Computed values

- SrCa3V2O9 [P-3m1]: PBE+U unit-cell volume (15 atoms) 211.8 Å³
- CaSbO2Cl [P21/m]: r²SCAN+rVV10 volume of the conventional unit cell (Z = 2) 187.1 Å³
- FePt4Zn [P4/mmm]: MACE-MPA-0 (machine-learned potential) unit cell volume (6 atoms) 88.37 Å³
- 1T-TaSe2 [P-3m1]: rVV10 unit cell volume 68.35 Å³, number of atoms in the cell 3
- GaSc4S3 [R-3m]: DFT (r2SCAN) unit-cell volume (hexagonal axes) 443.0 Å³, number of atoms in the cell 24
- NiCu2Al [I4/mmm]: PET-OMAD-S (machine-learned potential) unit cell volume 92.64 Å³, number of atoms in the cell 8
- CsSb2O4(PO4) [C2/m]: DFT (r2SCAN) volume of the conventional unit cell (96 atoms) 1561 Å³, volume per atom 16.26 Å³
- AlTa [Pm-3m]: PET-MAD-S 1.6 (machine-learned potential) unit cell volume 32.67 Å³, number of atoms in the cell 2